Calculated properties

- AlGa2Mg (P4/mmm, no. 123): r2SCAN electric field gradient Vzz at Mg 0.12 ×10²¹ V/m², asymmetry parameter η of the Mg EFG tensor 0.00, modulus of the magnesium nuclear quadrupole coupling e²Qq/h 0.558 MHz, position of the highest-frequency peak in the magnesium NQR spectrum 0.168 MHz, electric field gradient Vzz at Ga -2.87 ×10²¹ V/m², asymmetry parameter η of the Ga EFG tensor 0.46
- CaMg7Ag5 (Imm2): r2SCAN electric field gradient Vzz at Ca -0.26 ×10²¹ V/m², asymmetry parameter η of the Ca EFG tensor 0.80, modulus of the calcium nuclear quadrupole coupling e²Qq/h 0.261 MHz, position of the highest-frequency peak in the calcium NQR spectrum 0.052 MHz
- HgAg2GeTeS3 (Cm, no. 8): r²SCAN+rVV10 electric field gradient Vzz at Ag 6.98 ×10²¹ V/m², asymmetry parameter η of the Ag EFG tensor 0.84, asymmetry parameter η of the Ge EFG tensor 0.63
- Co2KS2 (I4/mmm, no. 139): r2SCAN electric field gradient Vzz at K -1.26 ×10²¹ V/m², asymmetry parameter η of the K EFG tensor 0.00, modulus of the potassium nuclear quadrupole coupling e²Qq/h 1.83 MHz, position of the highest-frequency peak in the potassium NQR spectrum 0.915 MHz, electric field gradient Vzz at Co 1.55 ×10²¹ V/m², asymmetry parameter η of the Co EFG tensor 0.00